Task: estimate the DFT (PBEsol) result for VHf$_3$Si$_2$ (Cmmm).
Answer: volume of the unit cell 201.6 Å³ and number of formula units Z 2

Task: estimate the DFT-LDA result for NbYSe$_4$ (P$\bar{6}$m2).
Answer: unit cell volume 138.0 Å³ and number of atoms in the cell 6

Q: What does SevenNet-0 (machine-learned potential) give for Ga2Al3O8 (C2/m)?
A: The cell volume (26 atoms) is 262.9 Å³ and the volume per atom is 10.11 Å³.

Task: estimate the DFT (PBE) result for AuNi (C2/m).
Answer: volume of the conventional unit cell (8 atoms) 114.4 Å³ and volume per atom 14.31 Å³

Q: What does r²SCAN+rVV10 give for SnNaP (R$\bar{3}$m)?
A: The volume of the unit cell (hexagonal axes, Z = 6) is 424.6 Å³.

Task: estimate the HSEsol result for Sn$_4$CuPd$_2$ (R$\bar{3}$m).
Answer: volume of the unit cell (hexagonal axes, 21 atoms) 422.3 Å³ and volume per atom 20.11 Å³

Task: estimate the r2SCAN meta-GGA result for CaAuP (P63/mmc).
Answer: unit cell volume 125.1 Å³ and number of formula units Z 2

Task: estimate the PET-OMat-S (machine-learned potential) result for AcLi$_3$P$_2$ (P$\bar{3}$m1).
Answer: volume of the unit cell 114.1 Å³ and number of atoms in the cell 6

Q: What does r²SCAN+rVV10 give for MgCu$_2$SiS$_4$ (Pmn2$_1$)?
A: The unit cell volume (Z = 2) is 294.2 Å³.

Task: estimate the SevenNet-0 (machine-learned potential) result for LiHTe (Pmc2$_1$).
Answer: unit cell volume (Z = 4) 261.4 Å³ and volume per atom 21.79 Å³

Task: estimate the BEEF-vdW result for Ti$_4$SiC$_2$S (P$\bar{6}$m2).
Answer: volume of the unit cell 102.1 Å³, number of atoms in the cell 8 and volume per atom 12.76 Å³

Task: estimate the PET-OMAD-S (machine-learned potential) result for LiCuAl2 (Fm-3m).
Answer: cell volume 213.8 Å³, number of formula units Z 4 and volume per atom 13.36 Å³